Simulation summary

Q: What does the study of a defect in DD-RSH-CAM (with r²SCAN's lattice and size correction) give for Ag on Cd's site in Li2CdSiSe4 (P-421m)?
A: The defect's donor level by DD-RSH-CAM, below the conduction-band bottom is 3.06 eV, the defect's acceptor level by DD-RSH-CAM, above the valence-band top is 0.72 eV and the defect's deepest level by DD-RSH-CAM, from the nearer band edge is 0.72 eV.